Simulation summary

When monoclinic YSc2In3Se6 in C2/m is calculated with PBEsol, the unit-cell volume (Z = 2) is 604.8 Å³.
When tetragonal UPtP2 in P4/nmm is calculated with PBEsol, the unit cell volume is 131.4 Å³ and the number of formula units Z is 2.
When rhombohedral YScO3 in R-3 is calculated with PBE, the conventional cell volume (hexagonal axes, 30 atoms) is 397.8 Å³ and the volume per atom is 13.26 Å³.
We ran r²SCAN+D3(BJ)-ATM on monoclinic Mg2Sn2GeO8 in C2 and found that its volume of the unit cell (26 atoms) is 302.5 Å³ and its volume per atom is 11.63 Å³.
We ran AM05 on hexagonal Au3Cu2In in P-6m2 and found that its unit cell volume (6 atoms) is 96.07 Å³ and its volume per atom is 16.01 Å³.
We ran r²SCAN on monoclinic Sn2Ge in C2/m and found that its cell volume is 1112 Å³ and its number of atoms in the cell is 36.
We ran r²SCAN on orthorhombic Mn2Fe3Al3 in Immm and found that its volume of the conventional unit cell (16 atoms) is 210.2 Å³.
We ran vdW-DF3-opt2 on monoclinic KSi2P3 in C2/c and found that its unit cell volume (Z = 16) is 2143 Å³.
We ran r²SCAN on monoclinic ZrTa2Ge3 in P21/c and found that its unit cell volume (Z = 12) is 1266 Å³ and its volume per atom is 17.58 Å³.
When tetragonal Sc2MoZn5 in I4mm is calculated with PBEsol, the volume of the conventional unit cell is 253.9 Å³ and the number of atoms in the cell is 16.
We ran PBEsol on rhombohedral Cd4STe3 in R3m and found that its volume of the conventional unit cell (hexagonal axes) is 761.5 Å³ and its number of formula units Z is 3.
When tetragonal LaYP2 in P4/mmm is calculated with BEEF-vdW, the unit-cell volume is 101.8 Å³, the number of formula units Z is 1 and the volume per atom is 25.45 Å³.
We ran WC on cubic BAs and found that its cell volume is 109.4 Å³ and its number of atoms in the cell is 8.
We ran PBEsol on monoclinic LuScTa2O8 in P2 and found that its cell volume V is 143.9 Å³ and its number of formula units Z is 1.
We ran r²SCAN+U on monoclinic Sr2VO(PO4)2 in Cc and found that its volume of the unit cell is 674.8 Å³ and its number of atoms in the cell is 56.
We ran MACE-MPA-0 (machine-learned potential) on tetragonal MnMoCo2 in P4/mmm and found that its unit cell volume (Z = 1) is 47.12 Å³ and its volume per atom is 11.78 Å³.